Calculated properties

1. RaAg6F12 (R-3m): r2SCAN total magnetic moment per formula unit 0.00 μB